Calculated properties

formula & symmetry & system & theory & remark & result \\
\hline
MgMnZrS4 & Imma & - & r²SCAN shifted to the HSE06 gap & - & refractive index at 589 nm (along a) 2.82; refractive index at 589 nm (along b) 2.96; refractive index at 589 nm (along c) 3.28 \\
CdZnTe2 & I-42d & Zn vacancy, in the growth that favours it most & r²SCAN+rVV10 with HSE06 band edges & - & formation energy with Fermi level at valence band top (charge -2) 2.56 eV \\
Hf2SnSb3 & P-4m2 & +0.75% (100) biaxial strain & N12 & - & computed band gap 0.00 eV \\
tin sesquioxide & C2/m & - & DFT-HSE06 & - & computed band gap 2.02 eV \\
SrZn2As2 & P-3m1 & small electron polaron & DFT-r2SCAN & no self-trapped carrier was found & trapping energy 0.00 eV \\
K3Bi3UTe8 & R-3m & - & r²SCAN+rVV10 & - & sizes of spin moments (with spin-orbit coupling, U) 1.97 μB \\
PaNbO5 & C2/m & - & DFT-r2SCAN & - & volume 16.2 Å³/atom \\
TlMn3S5 & P-1 & - & DFT-r2SCAN & - & formation energy -0.84 eV/atom \\
Li2SnO3 & Cmc21 & - & DFT-r2SCAN & - & mean electron effective mass 0.48 m_e \\
Al4PBiSb2 & P-4m2 & - & DFT-r2SCAN & - & lowest optical phonon at the zone centre (negative if imaginary) 48.31 cm⁻¹ \\
Ag2CdGeTe4 & I-4 & - & HSE06 with spin-orbit coupling & - & computed band gap 0.57 eV \\
Co3PdN & Pm-3m & - & DFT-r2SCAN & - & volume 10.9 Å³/atom \\